DFT results

formula	symmetry	theory	result
GaIn3As3Sb	Cm	DFT-PBEsol	lowest ω_opt(Γ) (< 0 if imaginary) 40.30 cm-1
orthorhombic AlHf₅	Cmmm	DFT-r2SCAN	Drude plasma energy ħΩ_p 3.26 eV; root mean square (RMS) electron velocity on the Fermi surface 2.96 ×10⁵ m/s; ρ_0λ product 14.6 ×10⁻¹⁶ Ω m²; plasma frequency along the direction where it is lowest 3.17 eV; plasma frequency along the direction where it is highest 3.37 eV; product of resistivity and electron mean free path along the most favourable axis 12.8 ×10⁻¹⁶ Ω m²